DFT results

hexagonal Hf4ZnGaN2 (space group P-6m2), +3% uniaxial strain parallel to [11-20] by BEEF-vdW -> near-Fermi-level density of states (DOS, window half-width ≈ 0.2 eV) 0.307 states/eV per atom
hexagonal SrZn3Ag2 (space group P6/mmm) by LDA (VWN) -> near-Fermi-level density of states (DOS, window half-width ≈ 0.2 eV) 0.482 states/eV per atom
tetragonal GaGe (space group P4/nmm), in the SnGe lattice by HSE12s (remark: doubtful) -> near-Fermi-level density of states (DOS, window half-width ≈ 0.2 eV) 0.428 states/eV per atom, average band velocity magnitude at EF 10.72 10⁵ m/s
Co2AsTe2, 2D slab, two monolayers in the same orientation, tellurium above cobalt by r²SCAN+rVV10 -> near-Fermi-level density of states (DOS, window half-width ≈ 0.2 eV) 0.457 states/eV per atom, adhesion energy between the two layers 0.378 J/m²
Na2MnI6 (space group Fm-3m) by vdW-DF2 -> near-Fermi-level density of states (DOS, window half-width ≈ 0.2 eV) 0.402 states/eV per atom, spin polarisation near the Fermi level 23.32 %, maximum local spin moment 3.325 μ_B
tetragonal TiTaNbRu3 (space group P4mm) by DFT (r2SCAN) -> near-Fermi-level density of states (DOS, window half-width ≈ 0.2 eV) 0.728 states/eV per atom, polarization-averaged intraband plasma energy 4.516 eV, unscreened plasma energy in the basal plane 4.694 eV, Drude plasma energy ħω_p along the c axis 4.139 eV, directionally averaged resistivity–mean free path product 10.23 10⁻¹⁶ Ω m², ρλ perpendicular to the c-axis 10.91 10⁻¹⁶ Ω m²
Hf2TaNbC4 (space group Cmmm) by TPSS -> near-Fermi-level density of states (DOS, window half-width ≈ 0.2 eV) 0.284 states/eV per atom
beta-dimolybdenum nitride, +1.2% [110]/[001] shear strain by SCAN -> near-Fermi-level density of states (DOS, window half-width ≈ 0.2 eV) 0.657 states/eV per atom
trigonal WTa2S5Te (space group P3m1) by DFT (LDA) -> near-Fermi-level density of states (DOS, window half-width ≈ 0.2 eV) 0.715 states/eV per atom
trigonal HfNbW2N4 (space group P3m1) by hybrid DFT (HSE06) -> near-Fermi-level density of states (DOS, window half-width ≈ 0.2 eV) 0.378 states/eV per atom
orthorhombic MgPtPd4(010) slab (space group Cmmm), 11.6 Å thick film by SOGGA -> near-Fermi-level density of states (DOS, window half-width ≈ 0.2 eV) 1.171 states/eV per atom
Hf2TiTe6 (space group P-3m1) by BEEF-vdW -> near-Fermi-level density of states (DOS, window half-width ≈ 0.2 eV) 0.369 states/eV per atom